Calculated properties

Compound  Space group  Theory  Remark  Result
TiCuAl  Amm2  DFT (r2SCAN)  -  conventional cell volume 348.0 Å³; number of atoms in the cell 24
GaAl2PSb2  Imm2  DFT (r2SCAN)  -  unit cell volume 312.5 Å³; number of atoms in the cell 12
Hf2 Ru1 Ti1  #123  DFT (r2SCAN)  -  unit-cell volume (Z = 1) 73.76 Å³
Au1 Ca1 La1 Ni1  #38  PET-OMat-S (machine-learned potential)  -  unit cell volume 199.0 Å³; number of atoms in the cell 8
Al1 Ni2 O6 V1  #146  MACE-MPA-0 (machine-learned potential)  -  unit cell volume (hexagonal axes, Z = 3) 289.7 Å³
CaBaZr2O6  P4/mmm  DFT (PBE)  -  unit cell volume 146.2 Å³; number of formula units Z 1
Ca3LaIn4  P4/mmm  DFT (r2SCAN)  -  volume of the conventional unit cell 231.6 Å³; number of formula units Z 1
Mg3 O7 Ti2  #36  DFT (r2SCAN)  -  unit cell volume 483.4 Å³; number of atoms in the cell 48
Au1 P1 S4  #2  DFT (PBE)  -  unit cell volume (Z = 2) 431.6 Å³
LuIr2  Fd-3m  PBE+D3  -  cell volume V 413.0 Å³; number of atoms in the cell 24
Hf9 Li3 N11  #164  DFT (r2SCAN)  -  unit-cell volume (23 atoms) 264.3 Å³
Al1 Na1 Se4 Si1  #82  DFT (r2SCAN)  -  unit-cell volume 368.3 Å³; number of atoms in the cell 14
NbS2Cl2  C2/m  PBE+D3(BJ)  -  unit-cell volume (Z = 4) 421.4 Å³
Ru2 Ti1  #11  DFT (r2SCAN)  -  conventional cell volume (Z = 16) 680.2 Å³; volume per atom 14.17 Å³
Np1 O6 Tl2  #60  DFT (r2SCAN)  -  unit cell volume 520.9 Å³; number of formula units Z 4
Br5 Cs2 I1 Sn2  #38  DFT-LDA  -  volume of the conventional unit cell (20 atoms) 752.2 Å³
Al1 Ga1 Ir12 Ta2  #139  PET-OMat-S (machine-learned potential)  -  volume of the conventional unit cell (32 atoms) 474.0 Å³
Re4 Si1 V3  #47  PET-OMat-S (machine-learned potential)  -  cell volume 110.7 Å³; number of atoms in the cell 8
In1 O3 Sc1  #161  DFT (PBEsol)  -  unit cell volume (hexagonal axes) 363.9 Å³; number of atoms in the cell 30; volume per atom 12.13 Å³
Ag1 C8 Cd1 Li2  #187  DFT (r2SCAN)  -  unit cell volume 147.5 Å³; number of atoms in the cell 12
Al2 In6 O1  #225  hybrid DFT (HSE06)  -  volume of the conventional unit cell 825.8 Å³; number of formula units Z 4; volume per atom 22.94 Å³
Cu4 Nb1 V1  #12  DFT (PBEsol)  doubtful: it relaxed to a cell whose proportions differ from the given one's by over 8%  cell volume (12 atoms) 152.9 Å³
Cd1 Mg2 O6 Zn3  #8  DFT (PBEsol)  -  unit-cell volume (24 atoms) 299.2 Å³
V5Ir  Cmmm  DFT (r2SCAN)  -  cell volume V 158.9 Å³; number of atoms in the cell 12